DFT results

NaLiBe2F6 (space group P42/nnm)
functional: r²SCAN+rVV10
density: 1.50 g/cm³
cohesive energy: 4.90 eV/atom